{"compound": "K₂PtF₆", "space_group": "P3̄m1", "method": "r2SCAN+rVV10", "magnetic moment [μB/formula unit]": 0.00}
{"compound": "AlSCl", "space_group": "R3m", "method": "r2SCAN+rVV10", "total magnetization [μB per formula unit]": 0.00}
{"compound": "VMnFeGa", "space_group": "P4̄3m", "method": "DFT (PBEsol)", "remark": "another spin order may be lower", "magnetic moment [μB/formula unit]": 0.92}
{"compound": "Ba₂SrMoO₆", "space_group": "C2/m", "method": "DFT (r2SCAN)", "magnetic moment [μB per formula unit]": 0.00}
{"compound": "Th₃Ge₂Se₂", "space_group": "Fdd2", "method": "r2SCAN+rVV10", "net moment per formula unit [μB]": 0.00}
{"compound": "CuMg₇O₈", "space_group": "P4/mmm", "method": "r2SCAN+U", "remark": "the magnetic order is undecided", "total magnetic moment per formula unit [μ_B]": 0.00}
{"compound": "Li₂Mg₅Ga₄Te₁₂", "space_group": "Pc", "method": "DFT (r2SCAN)", "total spin moment per formula unit [μB]": 0.00}
{"compound": "MnAl3PS4", "space_group": "P3m1", "method": "r2SCAN+rVV10", "magnetic moment [μB per formula unit]": 0.00}
{"compound": "Ti3NiPt2GaAl2", "space_group": "Amm2", "method": "DFT (r2SCAN)", "magnetic moment [μB per formula unit]": 0.43}
{"compound": "CrSn9O20", "space_group": "C2/m", "method": "PBE+U", "remark": "another spin order may be lower", "total magnetic moment [μB per formula unit]": 2.01}
{"compound": "CePt", "space_group": "Cmcm", "method": "HSEsol", "total magnetic moment [μB/formula unit]": 1.1}
{"compound": "InGeP", "space_group": "P3m1", "method": "DFT (r2SCAN)", "net moment [μB/formula unit]": 0.00}
{"compound": "GdPd₃Si₂", "space_group": "Imma", "method": "DFT (r2SCAN)", "total spin moment [μB per formula unit]": 0.00}
{"compound": "AlSi", "space_group": "P2/m", "method": "DFT (r2SCAN)", "total magnetization [μB per formula unit]": 0.00}
{"compound": "zinc blende TcN", "method": "HSE06+D3", "total spin moment [μB per formula unit]": 0.00}
{"compound": "(As₂F₂)(AsCl₃)₆", "space_group": "P1̄", "method": "rev-vdW-DF2", "magnetic moment per formula unit [μB]": 0.00}